## Fe4Co (Fmmm, no. 69)
EAM (force field) results
unit-cell volume: 231.9 Å³
number of atoms in the cell: 20

## CdSnN2 (cadmium tin nitride) (R3m, no. 160)
DFT-LDA results
unit-cell volume (hexagonal axes, Z = 3): 184.0 Å³
volume per atom: 15.33 Å³

## austenite (iron)
r2SCAN meta-GGA results
unit-cell volume: 48.56 Å³
number of atoms in the cell: 4

## Y2CuO4 (Cmce, no. 64)
r2SCAN+rVV10 results
unit-cell volume (Z = 4): 346.1 Å³
volume per atom: 12.36 Å³

## ZnSnF6 (zinc hexafluorostannate) (R-3, no. 148)
r2SCAN meta-GGA results
unit-cell volume (hexagonal axes): 319.0 Å³
number of formula units Z: 3

## Cs2KRbTe2 (P-4m2)
HSE03+SOC results
unit-cell volume: 330.0 Å³
number of formula units Z: 1

## Ca8Pt2Bi (C2/m, no. 12)
r2SCAN meta-GGA results
unit-cell volume: 684.6 Å³
number of formula units Z: 2

## Mo5Al2C3 (R-3m)
GGA-PBEsol results
unit-cell volume (hexagonal axes): 377.0 Å³
number of formula units Z: 3

## La3Ni2Al3 (Cmcm, no. 63)
r2SCAN meta-GGA results
unit-cell volume: 723.8 Å³
number of formula units Z: 4
volume per atom: 22.62 Å³

## Al7PAs6 (R3, no. 146)
PET-MAD-S 1.6 (machine-learned potential) results
unit-cell volume (hexagonal axes): 947.7 Å³
number of formula units Z: 3

## Rb2(NO2)Br (C2, no. 5)
r2SCAN meta-GGA results
unit-cell volume (12 atoms): 334.1 Å³

## Y2IrNi3 (R-3m)
TM results
unit-cell volume (hexagonal axes): 280.3 Å³
number of formula units Z: 3
volume per atom: 15.57 Å³

## Mn4N3 (Pm-3m, no. 221)
r2SCAN meta-GGA results
unit-cell volume (Z = 1): 70.91 Å³

## CuGaSe2 (copper gallium diselenide) (Cm, no. 8)
GGA-PBE results
unit-cell volume: 189.4 Å³
number of atoms in the cell: 8

## UPdSn (P63/mmc, no. 194)
r2SCAN meta-GGA results
unit-cell volume: 125.4 Å³
number of formula units Z: 2

## AgPt2YO4 (I4/mmm)
GGA-PBE results
unit-cell volume (16 atoms): 216.6 Å³

## Cl2O3 (P212121)
r2SCAN+D4 results
unit-cell volume: 352.2 Å³
number of formula units Z: 4

## PbCdSeTe (R3m, no. 160)
DFT-LDA results
unit-cell volume (hexagonal axes): 322.3 Å³
number of formula units Z: 3

## TaW3 (Cmmm, no. 65)
GGA-PBEsol results
unit-cell volume: 128.9 Å³
number of atoms in the cell: 8

## La2YCuO5 (P21/m, no. 11)
r2SCAN meta-GGA results
unit-cell volume: 292.9 Å³
number of formula units Z: 2

## NiFe (R-3m, no. 166)
GGA-PBEsol results
unit-cell volume (hexagonal axes, 12 atoms): 124.1 Å³
volume per atom: 10.34 Å³

## Cd2Mg5S4Se3 (R3m, no. 160)
GGA-PBEsol results
unit-cell volume (hexagonal axes, 42 atoms): 1036 Å³

## GaIn4Sb5 (Imm2)
PET-OMAD-S (machine-learned potential) results
unit-cell volume (20 atoms): 666.3 Å³

## KAuH2O2 (Pm)
GGA-PBEsol results
unit-cell volume: 76.92 Å³
number of atoms in the cell: 6